DFT results

formula	case	method	remark	result
Se substituting for N at the In0.25Ga0.75N/GaN(0001) heterointerface	2.85×10¹⁴ cm⁻²	HSE06	-	energy relative to the main interface site (in place of N, in the interior of GaN) 0.49 eV; energy relative to the main interface site (in place of N, in the first atomic layer of In0.25Ga0.75N) 0.00 eV; energy relative to the main interface site (in place of N, in the interior of In0.25Ga0.75N) 0.13 eV
interstitial O atom at the GaAs-on-Ge(110) interface	1.46×10¹⁴ cm⁻²	r²SCAN	-	energy relative to the main interface site (as an interstitial, in the interior of Ge) 0.22 eV; energy relative to the main interface site (as an interstitial, in the interface) 0.00 eV; energy relative to the main interface site (as an interstitial, in the interior of GaAs) 0.72 eV
N substituting for O at the Au(001)/β-Ga2O3(100) interface	2.83×10¹⁴ cm⁻²	HSE06	an idealized interface; the same calculation in r2SCAN failed its lab check on Si and Ge	energy relative to the main interface site (in place of O, in the interior of β-Ga2O3) 1.49 eV; energy relative to the main interface site (in place of O, in the fifth atomic layer of β-Ga2O3) 1.31 eV; energy relative to the main interface site (in place of O, in the first atomic layer of β-Ga2O3) 0.00 eV
Fe replacing Al, Ga or In at the interface of In0.5Al0.5P grown on (001) In0.5Ga0.5P	1.55×10¹⁴ cm⁻²	r²SCAN	-	energy relative to the main interface site (in place of Al, in the first atomic layer of In0.5Al0.5P) 0.05 eV; energy relative to the main interface site (in place of In, in the interior of In0.5Al0.5P) 0.13 eV; energy relative to the main interface site (in place of Al, in the interior of In0.5Al0.5P) 0.07 eV
Sc in place of Mo at the interface of MoSi2(110) on Si(001)	1.12×10¹⁴ per cm²	r²SCAN	another sort of site lies lower; a nearly equal site gives another shift; an idealized interface; this method failed its lab check	energy relative to the main interface site (as an interstitial, in the interior of Si) 2.12 eV; energy relative to the main interface site (in place of Si, in the first atomic layer of MoSi2) -1.37 eV; energy relative to the main interface site (in place of Mo, in the second atomic layer of MoSi2) 0.00 eV; energy relative to the main interface site (in place of Mo, in the interior of MoSi2) 1.05 eV
interstitial H at the interface between SiO2 and Si(110), modelled as graded	1.59×10¹⁴ cm⁻²	r²SCAN	another sort of site lies lower; energies inside the oxide are probably several eV too high; an idealized interface; this method failed its lab check	energy relative to the main interface site (as an interstitial, in the interior of Si) 0.70 eV; energy relative to the main interface site (in place of O, in the interface) -0.54 eV; energy relative to the main interface site (as an interstitial, in the interface) 0.00 eV; energy relative to the main interface site (in place of O, in the interior of SiO2) 1.29 eV; energy relative to the main interface site (as an interstitial, in the interior of SiO2) 1.33 eV
Pt_Ni substitutional defect at the interface between NiGe(010) and Ge(001)	1.55×10¹⁴ cm⁻²	r²SCAN	an idealized interface; this method failed its lab check	energy relative to the main interface site (in place of Ge, in the interior of Ge) 1.52 eV; energy relative to the main interface site (in place of Ni, in the second atomic layer of NiGe) 0.00 eV; energy relative to the main interface site (in place of Ni, in the third atomic layer of NiGe) 0.32 eV; energy relative to the main interface site (in place of Ni, in the interior of NiGe) 0.31 eV
interfacial O occupying the As site at the Ag(110)/GaAs(110) contact	2.2×10¹⁴ cm⁻²	r²SCAN	an idealized interface; this method failed its lab check on Si and Ge	energy relative to the main interface site (in place of As, in the interior of GaAs) 1.36 eV; energy relative to the main interface site (in place of As, in the fifth atomic layer of GaAs) 1.29 eV; energy relative to the main interface site (in place of As, in the second atomic layer of GaAs) 0.51 eV; energy relative to the main interface site (in place of As, in the first atomic layer of GaAs) 0.00 eV